Computed values

We ran r2SCAN+rVV10 on La$_3$PtSb (space group Pnma, orthorhombic) and found that its volume is 31.4 Å³ per atom.
When ZrPtSn (space group F-43m) is calculated with DFT (r2SCAN) (remark: signs depend on the cell's orientation), the ions' part of the Pockels coefficient (r41) is -0.71 pm/V.
We ran r2SCAN with HSE06 band edges on a strontium-site vacancy in monoclinic SrBiO$_3$ (in equilibrium with the phases into which the crystal would decompose) (remark: further charges may be stable) and found that its formation energy with Fermi level in mid gap is 1.83 eV.
We ran DFT (r2SCAN) on amorphous Si77B23 oxide (remark: a learned potential made the glass) and found that its static dielectric constant is 3.698.
We ran hybrid DFT (HSE06) on Ag3PtF7 (space group Cm) and found that its theoretical band gap is 2.81 eV.
When Mn$_2$TiSe$_6$ (space group C2/m, monoclinic) is calculated with r2SCAN+rVV10, the layer thickness between outermost nuclei is 3.03 Å, the layer spacing in the crystal is 6.13 Å and the shortest contact between layers is 3.72 Å.
We ran DFT (PBEsol) on ScAuGe (space group P63mc) (+0.5% uniaxial strain along [11-20]) and found that its mean transverse strain is -0.176 %.
We ran DFT (r2SCAN) on ZrPdCuSi$_2$ (space group I-4m2, tetragonal) and found that its bulk modulus is 166 GPa.
We ran r2SCAN+rVV10 and r2SCAN on LaInGeS4 (space group P21) and found that its hole Frohlich coupling is 2.16, its hole polaron binding is 52 meV, its hole polaron mass is 1.2 m_e and its mean longitudinal polar phonon is 23 meV.
When an erbium substitutional on hafnium in ferroelectric orthorhombic HfO$_2$ is calculated with r2SCAN with HSE06 band edges (remark: 4f levels left out), the transition level above valence band (0/-1) is 0.81 eV and the transition level below conduction band (0/-1) is 5.28 eV.
When Zr$_2$Pt$_2$Ge (space group P4/mbm, tetragonal) is calculated with DFT (r2SCAN), the mean Bader charge (Zr) is 1.81 e, the mean Bader charge (Pt) is -1.62 e and the mean Bader charge (Ge) is -0.38 e.
We ran PBEsol+DMFT on Zr$_2$CoZn (space group P4/mmm, tetragonal) (remark: not the ground state; doubtful: differences from other cells or methods may come from unequal k-meshes, smearings or other settings) and found that its mass enhancement of the quasiparticles is 1.489.